DFT results

We ran r2SCAN on Chevrel phase Mo<sub>6</sub>CeS<sub>8</sub> and found that its bulk modulus is 79.6 GPa.
We ran r2SCAN on La<sub>6</sub>O<sub>8</sub>Se in R-3 and found that its bulk modulus is 53.4 GPa.
When CrCo<sub>3</sub>S<sub>4</sub> in P-43m is calculated with r2SCAN, the bulk modulus is 45.5 GPa.
We ran r2SCAN on SrBa<sub>3</sub>Si<sub>2</sub>O<sub>8</sub> in P-3m1 and found that its bulk modulus is 81.6 GPa.
When Al<sub>3</sub>CuAs<sub>2</sub>Se<sub>2</sub> in P-4m2 is calculated with r2SCAN, the bulk modulus is 73.9 GPa.
When BaSr<sub>2</sub>B<sub>2</sub>O<sub>6</sub> in C2/m is calculated with r2SCAN, the bulk modulus is 40.2 GPa.
We ran r2SCAN on H-type lanthanum disilicate in P-1 and found that its bulk modulus is 81.0 GPa.
When La2Mg2Sb3 in C2/m is calculated with r²SCAN+rVV10, the bulk modulus is 51.2 GPa.
When Mo<sub>2</sub>PbTl<sub>2</sub>O<sub>8</sub> in R-3m is calculated with r2SCAN, the bulk modulus is 41.3 GPa.
We ran r2SCAN on yttrium zirconate in C2/m and found that its bulk modulus is 90.6 GPa.
When 2H-niobium diselenide in P6<sub>3</sub>/mmc is calculated with r²SCAN+rVV10, the bulk modulus is 34.0 GPa. When NbSe2 (P63/mmc) is measured, the bulk modulus is 41 GPa.
When In2Sn2S5 in C2/m is calculated with r²SCAN+rVV10, the bulk modulus is 31.0 GPa.
When Ti<sub>2</sub>Ca<sub>3</sub>O<sub>7</sub> in Imm2 is calculated with r2SCAN, the bulk modulus is 128 GPa.
We ran r²SCAN+rVV10 on ErK<sub>3</sub>Cl<sub>6</sub> in P2<sub>1</sub>/c and found that its bulk modulus is 20.1 GPa.
We ran r2SCAN on Sr11Mg2Si10 in C2/m and found that its bulk modulus is 43.6 GPa.
We ran r2SCAN on LiAsF6·H2O in Imma and found that its bulk modulus is 23.9 GPa.